First-principles data

Compound; Space group; System; Method; max. long-lived d moment (PM state) [μB]; Largest instantaneous d-shell magnetic moment [μB]; QP mass enhancement
VSb₂; I4/mcm; cell parameters taken from FeSb₂; PBEsol+DMFT; 0.551; 1.982; 1.449
Ti₄GaSiC₂; P-6m2; -; PBEsol+DMFT; 0.088; 1.567; 1.102